Calculated properties

Within MACE-MPA-0 (machine-learned potential), Heusler SnFe2Ti (space group Fm-3m) (+5.4% [001]/[110] shear strain) (remark: without LO-TO splitting) is found to have a top optical phonon of 257 cm-1.
Within r2SCAN+rVV10, Ba2Sr4Sb3O2 (space group I4/mmm) is found to have a net moment of 0.00 μB/atom.
Ba2NpMoO6 (space group C2/m) was studied in HSE06, where its computed least direct gap equals 1.52 eV.
Within r²SCAN, Y4PdAl (space group F-43m) is found to have a unscreened plasma energy of free electrons of 1.58 eV, a lowest plasmon of 12.46 eV, a plasmonic quality −ε1/ε2 at 633 nm of 0.15, a sunlight absorbed by an opaque piece of 43 %, a daylight through a 10 nm film of 26 % and a mean interband ε2 from 800 to 2500 nm of 34.
YBiOS2 (space group P4/nmm) was studied in r2SCAN+rVV10, where its computed layer band gap equals 0.98 eV and its computed layer band gap with spin-orbit coupling equals 0.33 eV.
SrCaRh (space group Cmce) was studied in r²SCAN, where its mean Bader charge (Sr) equals 1.15 e, its mean Bader charge (Ca) equals 1.12 e and its mean Bader charge (Rh) equals -2.27 e.
Rb4NaGeO3N2H3 (space group P-1) (gap: HSE06, wavelength: 589, thickness: 500) was studied in r2SCAN with independent particles and HSE06's gap, where its spread of the onset of absorption between polarisations equals 1.00 eV, its absorption coefficient at 589 nm equals 0.00 per μm, its limiting solar efficiency of a film 500 nm thick equals 1.4 %, its electronic permittivity by independent particles equals 2.72 and its Abbe number equals 25.4.
F on O's site in Na2LuMoO4(PO4) (space group Ibca) (site 16f at 0.04 0.13 0.77) was studied in r2SCAN with HSE06 band edges, where its transition level above valence band (+1/0) equals 3.97 eV, its transition level below conduction band (+1/0) equals 1.74 eV, its transition level above valence band (0/-1) equals 5.01 eV and its transition level below conduction band (0/-1) equals 0.70 eV.
CuCo4 (space group I4/m) was studied in GGA-PBEsol, where its computed band gap equals 0.00 eV.
Within r2SCAN+U shifted to the HSE06 gap, Ga2NiO4 (space group Imma) is found to have an onset of direct absorption at 1 per μm of 3.90 eV, a computed onset above band gap of 0.31 eV, an onset of direct absorption at 10 per μm of 4.73 eV, a direct absorption at 589 nm of 0.00 per μm and an efficiency of an ideal solar cell 0.5 μm thick by direct absorption of 0.3 %.
Al2In2PAs3 (space group R3m) was studied in BEEF-vdW, where its energy of formation equals -0.33 eV/atom.
Within r2SCAN+U, MoZr2O6 (space group P-1) (at a temperature of 600 K) is found to have a frequency below which heat is carried in 100 nm grains (50%) of 127 cm-1 and a frequency below which heat is carried in 100 nm grains (90%) of 303 cm-1.